r²SCAN+rVV10 predicts that In2LiKI8 (P-3) has an EFG asymmetry parameter η at the In site of 0.00, an unsigned quadrupole coupling constant (QCC) of In of 6.75 MHz and a maximum indium nuclear quadrupole resonance (NQR) frequency of 1.12 MHz.
r2SCAN meta-GGA predicts that ordered Ba0.25Sr0.25Ca0.5 (Cm) has an EFG asymmetry parameter η at the Ba site of 0.86 and an EFG asymmetry parameter η at the Sr site of 0.70.
r2SCAN meta-GGA gives In2Pt9Cr (P4/mmm) an EFG asymmetry parameter η at the Cr site of 0.00, a Vzz(In) of 0.81 ×10²¹ V/m² and an EFG asymmetry parameter η at the In site of 0.00.
r2SCAN meta-GGA gives InTaIr2 (P4/mmm) an EFG asymmetry parameter η at the Ta site of 0.00, a Vzz(In) of -2.74 ×10²¹ V/m² and an EFG asymmetry parameter η at the In site of 0.00.